At the HSE06 + SOC level, AgGeP3Si in No. 8 shows an undoped Seebeck coefficient along the best-conducting direction at 300 K of -120 uV/K, an undoped Seebeck coefficient along the best-conducting direction at 600 K of -95 uV/K, an undoped Seebeck coefficient along the best-conducting direction at 900 K of -87 uV/K, an undoped Seebeck coefficient along the second-best conducting direction at 300 K of -432 uV/K, an undoped Seebeck coefficient along the second-best conducting direction at 600 K of -237 uV/K and an undoped Seebeck coefficient along the second-best conducting direction at 900 K of -170 uV/K.
At the r²SCAN+rVV10 level, AuI6Rb in No. 2 shows a G of 4.3 GPa, an E-modulus of 11.3 GPa, a Poisson's ratio σ of 0.32, a ρ_calc of 5.30 g/cm^3, a bulk modulus of 9.6 GPa and an AU of 9.9.